Simulation summary

[r2SCAN, for one domain at 0 K] β-cristobalite silica (I-42d, No. 122): absolute value of the piezoelectric charge constant d33 along the c axis = 0.0 pC/N